r2SCAN+rVV10 gives Cs₂Se₅ (No. 19) a unit-cell volume of 971.9 Å³ and a number of atoms in the cell of 28. PET-OMAD-S (machine-learned potential) gives BaLi₂Si (No. 194) a unit-cell volume (Z = 2) of 190.1 Å³. HSE06 gives UAsS (P4/nmm) a unit-cell volume of 128.3 Å³ and a number of atoms in the cell of 6. r2SCAN+U+rVV10 predicts that SrCaFe2O4 (P4/mmm) has a unit-cell volume (8 atoms) of 103.8 Å³. PBEsol gives NiRu₃ (No. 44) a unit-cell volume of 101.6 Å³, a number of formula units Z of 2 and a volume per atom of 12.70 Å³. PET-MAD-S 1.6 (machine-learned potential) predicts that Br₂Cl₂Cs₂F₂Ge (No. 69) has a unit-cell volume of 1079 Å³ and a number of formula units Z of 4. r2SCAN gives CN₂NbTi₂ (No. 107) a unit-cell volume of 121.9 Å³ and a number of atoms in the cell of 12. MACE-MPA-0 (machine-learned potential) predicts that CuIn₂Pd (No. 225) has a unit-cell volume of 282.6 Å³ and a number of atoms in the cell of 16. HSE06 predicts that GaP₃Sb₂ (No. 146) has a unit-cell volume (hexagonal axes, Z = 6) of 905.4 Å³. MACE-MPA-0 (machine-learned potential) predicts that HfO₆SnSr₂ (No. 87) has a unit-cell volume (Z = 2) of 275.4 Å³. r2SCAN predicts that P₂PtS₃Sc₆ (No. 12) has a unit-cell volume of 445.9 Å³ and a number of formula units Z of 2. HSE06 gives zinc-blende manganese telluride (remark: not the ground state) a unit-cell volume (8 atoms) of 264.5 Å³ and a volume per atom of 33.06 Å³. r2SCAN gives GaMn₂Re (No. 225) (remark: doubtful: the cells may be in different spin or electronic states, so their differences needn't come from the stated change) a unit-cell volume (16 atoms) of 195.5 Å³ and a volume per atom of 12.22 Å³. MACE-MPA-0 (machine-learned potential) predicts that Al₄In₃O₁₂Y (No. 146) has a unit-cell volume (hexagonal axes) of 663.4 Å³, a number of atoms in the cell of 60 and a volume per atom of 11.06 Å³. LAK gives AgRhSnTi (No. 216) a unit-cell volume (Z = 4) of 281.6 Å³. r2SCAN+rVV10 gives K₃NbO₄ (No. 13) a unit-cell volume (Z = 2) of 252.3 Å³ and a volume per atom of 15.77 Å³.